Q: What does r2SCAN+rVV10 give for Mo (110) on a rutile-type TiO₂ (101) substrate (remark: this method failed a lab check: a work of adhesion's change between two substrates)?
A: The work of separation is 2.50 J m⁻², the work of adhesion (limited to the metal's work of cohesion) is 2.50 J m⁻² and the angle of contact is 105 deg.

Q: What does r2SCAN+rVV10 give for P42/mnm RuO2(100) on Pnma NiSi(001), fit 4?
A: The work of separation is 3.07 J m⁻², the shortest interfacial contact distance is 1.65 angstrom and the contact potential is 1.25 eV.

Task: estimate the r2SCAN+rVV10 result for SnTe (100) [Fm3̄m] deposited on CuInO₂ (011̄2) [R3̄m].
Answer: work of separation 0.76 J m⁻², shortest interfacial contact distance 2.30 angstrom and interface dipole potential -0.16 eV

Task: estimate the r2SCAN+rVV10 result for Nb₂Se (100) [C2/m] deposited on AlGaN₂ (010) [Pmc2₁] [wurtzite (10-10)] (remark: this method failed a lab check: work of separation).
Answer: work of separation 1.53 J m⁻²

Q: What does r2SCAN+rVV10 give for Pnma LaRhO3(110) on P2/c YTaO4(001)?
A: The work of separation is 1.41 J m⁻², the shortest interfacial contact distance is 2.03 angstrom and the interface dipole potential is -1.48 eV.

Q: What does r2SCAN+rVV10 give for Fm-3m Cu(110) on R-3m KTbS2(10-14), fit 2 (remark: this method failed a lab check: work of separation)?
A: The work of separation is 0.940 J m⁻².

Task: estimate the r2SCAN+rVV10 result for AgLaOS (001) [P4/nmm] deposited on MoSe₂ (0001) [P6₃/mmc].
Answer: work of separation 0.748 J m⁻², shortest interfacial contact distance 2.54 angstrom and interface dipole potential -0.126 eV

Q: What does r2SCAN+rVV10 give for I41/a ZrGeO4(001) on Fm-3m SrTe(100)?
A: The work of separation is 0.633 J m⁻², the shortest interfacial contact distance is 2.69 angstrom and the interface dipole potential is 0.536 eV.

Task: estimate the r2SCAN+rVV10 result for CdS (110) [F4̄3m] deposited on Ge (110) [Fd3̄m].
Answer: work of separation 1.61 J m⁻², shortest interfacial contact distance 2.35 angstrom and interface dipole energy 0.02 eV

Q: What does r2SCAN+rVV10 give for AlP (110) [F4̄3m] deposited on Sr₂PdO₃ (001) [Immm]?
A: The work of separation is 1.07 J m⁻², the shortest interfacial contact distance is 1.82 angstrom and the interface dipole potential is 3.47 eV.

Task: estimate the r2SCAN+rVV10 result for R-3m RbTmO2(10-14) on I41/a CaMoO4(112).
Answer: work of separation 0.89 J m⁻², shortest interfacial contact distance 2.32 angstrom and interface dipole potential -2.51 eV

Task: estimate the r2SCAN+rVV10 result for AlInN₂ (100) [Pmc2₁] [wurtzite (11-20)] deposited on Cu₂HgGeS₄ (001) [I4̄2m].
Answer: work of separation 1.29 J m⁻², shortest interfacial contact distance 1.89 angstrom and interface dipole potential -0.11 eV

Task: estimate the r2SCAN+rVV10 result for MoSe₂ (0001) [P6₃/mmc] deposited on SrNb₂O₆ (101) [P2₁/c].
Answer: work of separation 0.29 J m⁻², shortest interfacial contact distance 2.88 angstrom and interface dipole potential -0.28 eV

Task: estimate the r2SCAN+rVV10 result for AgAlSe₂ (110) [I4̄2d] deposited on SnSe (010) [Cmcm], fit 2.
Answer: work of separation 0.322 J m⁻², shortest interfacial contact distance 2.44 angstrom and interface dipole potential 0.906 eV

Q: What does r2SCAN+rVV10 give for AlNbO₄ (001) [C2/m] deposited on SrV₂O₆ (100) [Pnma]?
A: The work of separation is 0.274 J m⁻², the shortest interfacial contact distance is 1.98 angstrom and the interface dipole potential is 0.509 eV.

Q: What does r2SCAN+rVV10 give for PdCoO₂ (011̄2) [R3̄m] deposited on Cu₂HgSiSe₄ (010) [Pmn2₁] (remark: this method failed a lab check: work of separation)?
A: The work of separation is 0.69 J m⁻².

Task: estimate the r2SCAN+rVV10 result for CdSe (110) [F4̄3m] deposited on K₂Se₃ (100) [Cmc2₁].
Answer: work of separation 0.55 J m⁻², shortest interfacial contact distance 2.69 angstrom and interface dipole potential 0.58 eV

Task: estimate the r2SCAN+rVV10 result for AlGaAs₂ (112) [P4̄m2] [zincblende (110)] deposited on ZnGa₂O₄ (110) [Fd3̄m].
Answer: work of separation 1.39 J m⁻², shortest interfacial contact distance 1.80 angstrom and interface dipole potential -0.04 eV

Task: estimate the r2SCAN+rVV10 result for HfB₂ (101̄1) [P6/mmm] deposited on Cu₂ZnSiTe₄ (103) [I4̄2m] (remark: this method failed a lab check: work of separation).
Answer: work of separation 1.58 J m⁻²

Task: estimate the r2SCAN+rVV10 result for NaI (100) [Fm3̄m] deposited on Ca₂V₂O₇ (101) [P1̄].
Answer: work of separation 0.32 J m⁻², shortest interfacial contact distance 2.29 angstrom and interface dipole potential 0.43 eV

Q: What does r2SCAN+rVV10 give for BaHI (001) [P4/nmm] deposited on GaN (110) [F4̄3m]?
A: The work of separation is 0.542 J m⁻², the shortest interfacial contact distance is 2.82 angstrom and the interface dipole potential is -0.531 eV.

Q: What does r2SCAN+rVV10 give for R-3m PtCoO2(11-20) on Pnma SnSe(100) (remark: this method failed a lab check: work of separation)?
A: The work of separation is 1.40 J m⁻².

Q: What does r2SCAN+rVV10 give for ZnGeP₂ (100) [I4̄2d] deposited on WO₃ (001) [P4/nmm]?
A: The work of separation is 0.53 J m⁻², the shortest interfacial contact distance is 1.55 angstrom and the interface dipole potential is -1.87 eV.

Task: estimate the r2SCAN+rVV10 result for Cu₂ZnGeS₄ (001) [I4̄2m] deposited on HfO₂ (001) [P4₂/nmc].
Answer: work of separation 0.91 J m⁻², shortest interfacial contact distance 2.08 angstrom and interface dipole potential -0.15 eV